First-principles data

1. Ir2PdS4 (Pnma): r²SCAN mass per unit volume 8.49 g/cc
2. Sr3Al5P (P21/m): r²SCAN mass per unit volume 3.09 g/cc, decomposition energy ΔE_d (compound minus competing phases) 34 meV atom⁻¹, cohesion energy 3.48 eV per atom, density of states at the Fermi level 0.23 per eV per atom
3. a-Si0.3Zr0.27Hf0.24Al0.19O1.138N0.511: r2SCAN+rVV10 (remark: a learned potential made the glass) dens. 5.48 g/cc
4. Au2Ga2SiO4 (P1): r²SCAN mass per unit volume 8.04 g/cc, decomposition energy ΔE_d (compound minus competing phases) 76 meV atom⁻¹, cohesion energy 4.91 eV per atom, density of states at the Fermi level 0.08 per eV per atom